## T2-MgAl2C2
r²SCAN results
rms displacement along one axis at 298 K (Mg): 0.088 Å
rms displacement along one axis at 298 K (Al): 0.062 Å
rms displacement along one axis at 298 K (C): 0.066 Å

## monoclinic Sr2MnHfO6 (#12)
r²SCAN+U results
rms displacement along one axis at 298 K (Sr): 0.081 Å
rms displacement along one axis at 298 K (Mn): 0.050 Å
rms displacement along one axis at 298 K (Hf): 0.052 Å
rms displacement along one axis at 298 K (O): 0.089 Å

## perovskite SmScO3
r²SCAN results
rms displacement along one axis at 298 K (Sm): 0.069 Å
rms displacement along one axis at 298 K (Sc): 0.062 Å
rms displacement along one axis at 298 K (O): 0.080 Å

## monoclinic La5Sn2O12 (#12)
r²SCAN results
rms displacement along one axis at 298 K (La): 0.074 Å
rms displacement along one axis at 298 K (Sn): 0.066 Å
rms displacement along one axis at 298 K (O): 0.086 Å